amorphous Zr56Ti33Si11; DFT (r2SCAN) (remark: a learned potential made the glass; this method failed its lab check); total thermal conductivity at 300 K: 4.87 W/(m K); electronic thermal conductivity at 300 K: 4.28 W/(m K); vibrational thermal conductivity at 300 K: 0.58 W/(m K)